DFT results

Within HSE06, monoclinic FeGdRbO3 (P21/m, No. 11) is found to have a computed least direct gap of 2.50 eV.
Within HSE06, CsLiMo3O10 (Pnma) is found to have a computed least direct gap of 4.39 eV and a computed band gap with spin-orbit coupling of 4.15 eV.
Within HSE06, monoclinic Ti2MgO4 (P21, No. 4) is found to have a computed least direct gap of 2.24 eV.
Within HSE06, tetragonal SrCs2H2F2 (I4/mmm, No. 139) is found to have a computed least direct gap of 4.80 eV and a computed band gap with spin-orbit coupling of 4.65 eV.